Calculated properties

Formula & Symmetry & Case & Method & Remark & Result \\
\hline
monoclinic silver manganese indium telluride AgMnInTe$_3$ & Cm & - & r2SCAN+rVV10 and PBEsol+U & - & static dielectric constant 12.2 \\
hexagonal Ti$_4$AlCO$_2$ & P6$_3$/mmc & - & r²SCAN & - & elastic constant (C11) 351 GPa; elastic constant (C12) 113 GPa; elastic constant (C13) 118 GPa; elastic constant (C33) 337 GPa; elastic constant (C44) 135 GPa \\
tetragonal cobalt aluminum silicide Co$_5$Al$_4$Si & P4/mmm & - & r²SCAN & - & interband ε2 (0.5 eV) 45; interband ε2 (0.75 eV) 24; interband ε2 (1 eV) 17; interband ε2 (1.25 eV) 16; interband ε2 (1.5 eV) 14; interband ε2 (2 eV) 14 \\
rhombohedral thallium beryllium molybdenum fluoride TlBe$_2$MoF$_8$ & R-3 & - & r2SCAN+U & - & electron mass (in the ab plane) 0.94 m_e; electron mass (along c) 0.63 m_e \\
TiSnPtS6 & Cm & - & rev-vdW-DF2 & - & hole mass (harmonic mean over directions) 0.698 m_e \\
rhombohedral lanthanum iron palladium oxide La$_2$FePdO$_6$ & R-3 & Pt$_{Pd}$ defect, 1 in every 4 substituted & HISS & not the ground state & density of states within about 0.4 eV of the Fermi level 0.066 states/eV per atom; spin polarisation near the Fermi level -100 %; net spin moment of the cell 16 μB; largest spin moment on one atom 4.100 μB \\
orthorhombic manganese indium chromium sulfide MnInCrS$_4$ & Imma & - & r²SCAN & - & mean electron effective mass 1.00 electron masses \\
Nb$_2$CP MAX phase & - & - & r²SCAN & - & reflectance (450 nm) 47 %; reflectance (550 nm) 49 %; reflectance (633 nm) 53 %; reflectance (650 nm) 54 % \\
tetragonal Ba-Ag-Au-Zn compound BaAgAu$_2$Zn & I-4m2 & - & HSE & - & volume 24.2 Å³ per atom \\
tetragonal ordered Ba$_{0.5}$Ca$_{0.5}$Te$_2$ & P4/nbm & N$_{Te}$ defect & HSE & - & transition level above valence band (0/-1) 0.03 eV; transition level below conduction band (0/-1) 0.82 eV \\
tetragonal yttrium tungsten oxide Y$_2$W$_5$O$_2$ & I4/mmm & (107) surface plane & r2SCAN+rVV10 & - & surface energy 2.83 J/m² \\
triclinic C$_9$H$_9$ClN$_4$O & P-1 & - & r2SCAN+rVV10 shifted to the HSE06 gap & - & refractive index at long wavelengths 1.80; electronic permittivity 3.24; refractive index at 589 nm 1.85; birefringence at long wavelengths 0.483; birefringence at 589 nm 0.550; Abbe number 22 \\